Computed values

Within r2SCAN+rVV10, Fe2Pd3Ni3 [Pmmm] is found to have a unit cell volume (Z = 1) of 100.3 Å³. theta-Al2Cu [I4/mcm] was studied in PET-OMAD-S (machine-learned potential), where its cell volume (Z = 4) equals 173.5 Å³ and its volume per atom equals 14.46 Å³. triple perovskite NaBa3Ir2O9 [P63/mmc] was studied in DFT (r2SCAN), where its unit cell volume (Z = 2) equals 433.8 Å³. ScPt2Pd [P4/mmm] was studied in BEEF-vdW, where its unit cell volume (Z = 1) equals 65.39 Å³. Within DFT (PBEsol), double perovskite strontium cobalt tungstate [I4/m] (remark: not the ground state) is found to have a volume of the conventional unit cell (20 atoms) of 241.1 Å³ and a volume per atom of 12.06 Å³. Within MACE-MPA-0 (machine-learned potential), Mo3Co2Cu3 [R32] is found to have a volume of the unit cell (hexagonal axes) of 319.4 Å³ and a number of formula units Z of 3. K2Ti6O12S [C2/m] was studied in r2SCAN+rVV10, where its unit-cell volume equals 1197 Å³ and its number of formula units Z equals 4. Within r2SCAN+U, Ag3CrI2F6 [C2/m] is found to have a cell volume V of 451.9 Å³, a number of atoms in the cell of 24 and a volume per atom of 18.83 Å³. Within DFT (r2SCAN), NbMn [Pm-3m] is found to have a conventional cell volume (2 atoms) of 28.40 Å³. NiAg5 [Cmmm] was studied in DFT (PBEsol), where its unit cell volume equals 186.9 Å³ and its number of formula units Z equals 2. Within SevenNet-0 (machine-learned potential), Lu2Mn3NiGe4 [C222] is found to have a unit cell volume of 324.4 Å³ and a number of atoms in the cell of 20. Zn4TeSe2S [P-42m] was studied in SevenNet-l3i5 (machine-learned potential), where its volume of the conventional unit cell equals 193.4 Å³ and its number of atoms in the cell equals 8. Within OFR2, A15 trimolybdenum silicide [Pm-3n] is found to have a conventional cell volume (8 atoms) of 115.4 Å³. Bi2STe2 [P2/m] was studied in r2SCAN+D3(BJ), where its unit cell volume equals 321.2 Å³ and its number of atoms in the cell equals 10. Ti6N5 [C2/m] was studied in DFT (r2SCAN), where its conventional cell volume equals 226.8 Å³ and its number of atoms in the cell equals 22. Within DFT (r2SCAN), ScNi2Al5 [I4/mmm] is found to have a volume of the unit cell (16 atoms) of 232.0 Å³ and a volume per atom of 14.50 Å³.